[HSE06] cubic Bi4Th3 [I-43d]: optical permittivity ε_opt = 29.6, n = 5.44, linear birefringence = 0.000, R (below E_g) = 0.475, optical polarizability = 48.0 Å³ per formula unit
[LDA] zinc blende aluminium nitride, uniaxial strain ε = -1% along [111]: strain energy = 1.399 meV per atom, tension-positive uniaxial stress = -4.428 GPa